First-principles data

TaPt5 (No. 189); PET-OMAD-S (machine-learned potential); unit cell volume 91.37 Å³; number of atoms in the cell 6
Cs2LiFeO4 (No. 82); r²SCAN+U; unit cell volume (16 atoms) 286.6 Å³
La2AsBi (No. 166); r²SCAN; unit cell volume (hexagonal axes, Z = 3) 398.1 Å³
La2Sn3SiSb2 (No. 69); PET-OMat-S (machine-learned potential); unit cell volume 860.0 Å³; number of formula units Z 4